{"compound": "CoNiIn", "space_group": "P3m1, no. 156", "method": "SevenNet-l3i5 (machine-learned potential)", "cell volume (Z = 2) [Å³]": 84.44}
{"compound": "PtSe", "space_group": "P4₂/mmc, no. 131", "method": "r2SCAN+rVV10", "cell volume (4 atoms) [Å³]": 85.40}